LDA run on macedonite (PbTiO3) finished: cell volume = 59.81 Å³, number of formula units Z = 1